Computed values

trigonal SnO2 (P3_221, no. 154) was studied in LDA+U, where its volume of the conventional unit cell equals 126.0 Å³, its number of formula units Z equals 3 and its volume per atom equals 14.00 Å³.
Within r²SCAN+D3(BJ)-ATM, orthorhombic Ag2S (P2_12_12_1, no. 19) is found to have a cell volume V (Z = 4) of 216.1 Å³.